Computed values

Formula, Symmetry, System, Method, net spin moment [μB per atom]
CuRhAsO₆, P3̄1c, -, DFT (r2SCAN), 0.3
Rb₂Co(H₂P₂O₇)₂·2H₂O, P1̄, -, r2SCAN+U, 0.1
Ti₂Co₃Ni₂Al₃, P4mm, with the lattice vectors of Ti₂Ru₃Ni₂Al₃, PBEsol+SOC, 0.2
SrMnNpO₅, P1̄, -, r2SCAN+U, 0.8